compound	space group	theory	Frohlich coupling (hole)	Frohlich coupling (electron)
orthorhombic Cu2S4SiZn	Pmn21	r2SCAN	0.70	0.35
cubic MgCd3Te4 (magnesium cadmium telluride)	P-43m	r2SCAN	0.90	0.39
rhombohedral O3Te	R-3c	r2SCAN	4.4	1.4